Compound & Symmetry & Theory & Result \\
\hline
cubic Laves phase Fe$_{2}$Gd & - & revPBE+D3 & unit-cell volume (24 atoms) 365.8 Å³ \\
SnAu$_{2}$BaS$_{4}$ & No. 23 & r2SCAN meta-GGA & unit-cell volume 428.6 Å³; number of formula units Z 2 \\
WSSe & No. 160 & DFT-LDA & unit-cell volume (hexagonal axes, 9 atoms) 163.3 Å³ \\
Pd$_{2}$Y$_{2}$Si & No. 12 & PET-OMat-S (machine-learned potential) & unit-cell volume 203.7 Å³; number of formula units Z 2; volume per atom 20.37 Å³ \\